Calculated properties

compound, space group, system, functional, result
pyrite FeS2, Pa-3, at 600 K, r²SCAN, phonon frequency below which 50% of the heat is carried for a grain size of 100 nm 188 1/cm; phonon frequency below which 90% of the heat is carried for a grain size of 100 nm 318 1/cm
Mg2SeS, R-3m, at 600 K, r²SCAN, phonon frequency below which 50% of the heat is carried for a grain size of 100 nm 98 1/cm; phonon frequency below which 90% of the heat is carried for a grain size of 100 nm 239 1/cm
GdAlO₃ (gadolinium aluminate), R-3c, 600 K, r²SCAN, phonon frequency below which 50% of the heat is carried for a grain size of 100 nm 291 1/cm; phonon frequency below which 90% of the heat is carried for a grain size of 100 nm 587 1/cm
KNa₂YSi₆O₁₅, Imma, 600 K, r²SCAN, phonon frequency below which 50% of the heat is carried for a grain size of 100 nm 55 1/cm